We ran r²SCAN on HgReV₆ (No. 200) and found that its total spin moment is 0.00 μB/formula unit.
We ran r²SCAN on Sn₂IrEu (No. 63) and found that its total spin moment is 0.00 μB/formula unit.
We ran r2SCAN+rVV10 on MnSb₂Se₄ (No. 166) and found that its total spin moment is 0.00 μB/formula unit.
We ran GGA-PBE on Ru₂NdB₂ (No. 70) (remark: 4f moments left out) and found that its total spin moment is 0.00 μB/formula unit.
When Ti₂ScO₅ (No. 63) is calculated with r²SCAN, the total spin moment is 0.00 μB/formula unit.
When Al₈V₄Er (No. 139) is calculated with r²SCAN (remark: 4f moments left out), the total spin moment is 0.00 μB/formula unit.
We ran r²SCAN on Cr₂₀KS₃₂ (No. 10) (remark: the magnetic order is undecided) and found that its total spin moment is 45.00 μB/formula unit.
We ran r²SCAN on Hg2Si3O8 (P21/c) and found that its total spin moment is 0.00 μB/formula unit.
We ran GGA-PBE on LaRu3B2 (P6/mmm) and found that its total spin moment is 0.00 μB/formula unit.
We ran r²SCAN on ZrTm₃ (No. 11) (remark: 4f moments left out; the magnetic order is undecided) and found that its total spin moment is 0.00 μB/formula unit.
When CoFe₃Ac₂Si₄ (No. 115) is calculated with r²SCAN, the total spin moment is 0.00 μB/formula unit.
When AgSi₁₅B₈P₈ (No. 5) is calculated with r²SCAN, the total spin moment is 0.00 μB/formula unit.
When Cr₅B₃ (No. 140) is calculated with GGA-PBE, the total spin moment is 0.00 μB/formula unit.
When Ca3GaAs3 (Pnma) is calculated with r2SCAN+rVV10, the total spin moment is 0.00 μB/formula unit.
We ran r²SCAN on YCeN₂ (No. 141) (remark: the magnetic order is undecided) and found that its total spin moment is 0.00 μB/formula unit.
We ran r2SCAN+U on Nb₄FeMnO₁₂ (No. 18) and found that its total spin moment is 0.00 μB/formula unit.
We ran r2SCAN+rVV10 on TlCs₃I₄ (No. 229) and found that its total spin moment is 0.00 μB/formula unit.
We ran TM on CrLaH₆ (No. 166) and found that its total spin moment is 0.00 μB/formula unit.
When HfPt₄S₆ (No. 12) is calculated with r2SCAN+D4, the total spin moment is 0.00 μB/formula unit.
When YS₂ (No. 12) is calculated with r²SCAN, the total spin moment is 0.00 μB/formula unit.
When SnBi₃Ba₄O₁₂ (No. 148) is calculated with r²SCAN, the total spin moment is 0.00 μB/formula unit.
When W₁₈O₄₉ (No. 10) is calculated with r2SCAN+U (remark: in its own antiferromagnetic order), the total spin moment is 0.00 μB/formula unit.
When Ni₃Co₃PdFe₂ (No. 157) is calculated with GGA-PBE (remark: another spin order may be lower), the total spin moment is 12.47 μB/formula unit.
We ran r²SCAN on Sc2ZrAl2C3O2 (R3m) and found that its total spin moment is 0.00 μB/formula unit.